Calculated properties

DFT (r2SCAN) gives ZrNbAl4 (F-43m) a cell volume V of 399.4 Å³ and a number of atoms in the cell of 24.
DFT (PBE) gives HfTa₃Si₄ (#25) a cell volume V of 132.0 Å³ and a number of formula units Z of 1.
DFT (PBEsol) predicts that VRuPt2 (P4/mmm) has a cell volume V of 55.71 Å³ and a number of atoms in the cell of 4.
DFT (PBE) predicts that Sc₂Co₁₂P₇ (#174) has a cell volume V (21 atoms) of 242.3 Å³.